formula, symmetry, experiment, functional, vibrational entropy (50 K) [J/(mol K)], vibrational entropy (100 K) [J/(mol K)], vibrational entropy (200 K) [J/(mol K)], vibrational entropy (298 K) [J/(mol K)], vibrational entropy (600 K) [J/(mol K)], vibrational entropy (1000 K) [J/(mol K)]
SnNb2O6, R3m, -, r²SCAN, 18.9, 55.8, 133.2, 197.1, 332.1, 441.9
Cs2Te5, Cmcm, -, r²SCAN+rVV10, 95.9, 193.2, 306.6, 374.5, 495.6, 585.2
Ti₅CuSb₂, I4/mcm, -, r²SCAN, 19.2, 76.0, 178.4, 250.4, 384.8, 485.6
Ca(SCN)₂, C2/c, -, r²SCAN, 15.4, 53.2, 116.9, 165.2, 263.2, 343.7
CaNi₂O₄, P2/c, -, r²SCAN+U, 4.2, 21.0, 70.0, 116.9, 221.2, 305.9
monoclinic KGdW₂O₈, -, -, r²SCAN, 23, 76, 178, 260, 438, 583
InAl₄S₇, Pmn2₁, -, r²SCAN, 36, 103, 224, 319, 511, 660
huntite-type YGa₃(BO₃)₄, R32, -, r²SCAN, 12, 58, 174, 284, 540, 768
GeSiTe3, P-31m, -, r²SCAN+rVV10, 37.0, 89.5, 159.5, 205.5, 290.0, 353.0
cubic TiAl₃, -, TiAl3 (I4/mmm): standard entropy = 94.56 J/(mol K) (298 K), r²SCAN, 2.0, 15.6, 55.2, 87.6, 152.4, 202.4
Gd₃CdAlS₇, P6₃, -, r²SCAN, 44, 130, 276, 380, 580, 731
Hf₇ZrO₁₆, P1, -, r²SCAN, 26, 103, 286, 446, 802, 1094
ZrFeP, Pnma, -, r²SCAN, 3.6, 18.9, 52.2, 77.7, 126.9, 164.4
Y2O2Se, P-3m1, -, r²SCAN, 7.0, 31.5, 82.5, 122.0, 202.0, 264.5
Cs₂WS₄, Pnma, -, r²SCAN+rVV10, 63.0, 133.0, 225.4, 287.0, 403.2, 491.4
K₂AgSb, Cmcm, -, r²SCAN+rVV10, 38.0, 87.6, 150.8, 189.2, 258.4, 309.2